Computed values

crystal & symmetry & functional & remark & result \\
\hline
AlInTe$_{4}$Zn & I$\bar{4}$, no. 82 & r2SCAN+rVV10 & - & unit-cell volume (Z = 2) 449.3 Å³ \\
GeNb$_{2}$STe & P3m1, no. 156 & r2SCAN+D3(BJ) & - & unit-cell volume 106.9 Å³; number of atoms in the cell 5 \\
MoReS$_{2}$Te$_{2}$ & P3m1, no. 156 & PBE+D3(BJ) & - & unit-cell volume (Z = 1) 120.1 Å³ \\
Cu$_{2}$InPd$_{8}$ & C2/m, no. 12 & SevenNet-0 (machine-learned potential) & - & unit-cell volume (22 atoms) 337.7 Å³; volume per atom 15.35 Å³ \\
Ni$_{4}$ScTi & F$\bar{4}$3m, no. 216 & PET-OMat-S (machine-learned potential) & - & unit-cell volume 313.1 Å³; number of formula units Z 4 \\
atokite (Pd$_{3}$Sn) & - & r2SCAN & - & unit-cell volume 64.36 Å³; number of formula units Z 1; volume per atom 16.09 Å³ \\
Li$_{3}$Rh & Pnma, no. 62 & r2SCAN & - & unit-cell volume 227.8 Å³; number of atoms in the cell 16 \\
Zr3Ag & Fm-3m & r2SCAN+rVV10 & - & unit-cell volume (16 atoms) 334.9 Å³ \\
CsHf$_{4}$Sc$_{10}$Te$_{24}$ & C2/m, no. 12 & PBEsol & - & unit-cell volume (Z = 2) 2547 Å³ \\
Ge3Hf3N8 & Imm2 & optB88-vdW & - & unit-cell volume (Z = 2) 347.4 Å³ \\
FSTb & P4/nmm, no. 129 & r2SCAN & - & unit-cell volume 97.92 Å³; number of formula units Z 2 \\
YIn2AlP4 & I4/mmm & r2SCAN & - & unit-cell volume 326.7 Å³; number of formula units Z 2 \\
Al$_{2}$B$_{3}$Sb$_{5}$ & C2, no. 5 & MACE-MPA-0 (machine-learned potential) & - & unit-cell volume (Z = 2) 448.2 Å³ \\
Pt$_{2}$Ta$_{5}$Ti & P$\bar{4}$m2, no. 115 & EAM (force field) & - & unit-cell volume 144.0 Å³; number of atoms in the cell 8 \\
AgRuV$_{2}$ & I4/mmm, no. 139 & r2SCAN & - & unit-cell volume 114.5 Å³; number of formula units Z 2 \\
AgThTl & P6$_{3}$mc, no. 186 & PBEsol & - & unit-cell volume 148.6 Å³; number of formula units Z 2; volume per atom 24.76 Å³ \\
Fe2ZrGe2 & I4/mmm & PET-OMat-S (machine-learned potential) & - & unit-cell volume (Z = 2) 149.7 Å³; volume per atom 14.97 Å³ \\
Sr4AuIn3 & Pmm2 & PBEsol & doubtful: it relaxed to a cell whose proportions differ from the given one's by over 8% & unit-cell volume (8 atoms) 260.7 Å³ \\
Al$_{2}$Mo$_{3}$Nb$_{3}$ & R32, no. 155 & PBE & - & unit-cell volume (hexagonal axes, Z = 3) 396.6 Å³ \\
Au$_{3}$Ba$_{2}$Si & Fmmm, no. 69 & r2SCAN+rVV10 & - & unit-cell volume (Z = 8) 1319 Å³; volume per atom 27.47 Å³ \\
Ba$_{2}$Cl$_{6}$Mg & P2$_{1}$/c, no. 14 & r2SCAN+rVV10 & - & unit-cell volume 493.6 Å³; number of atoms in the cell 18; volume per atom 27.42 Å³ \\
CoIr$_{3}$Nb$_{4}$Pb$_{4}$ & P$\bar{4}$3m, no. 215 & MS2 & - & unit-cell volume (Z = 1) 237.9 Å³ \\
ordered Hf$_{0.75}$Ti$_{0.25}$O$_{2}$ & Cmmm, no. 65 & MACE-MPA-0 (machine-learned potential) & - & unit-cell volume 252.5 Å³; number of atoms in the cell 24 \\
Mn$_{3}$Si (trimanganese silicide) & Pm$\bar{3}$n, no. 223 & r2SCAN & doubtful & unit-cell volume (Z = 2) 90.68 Å³; volume per atom 11.33 Å³ \\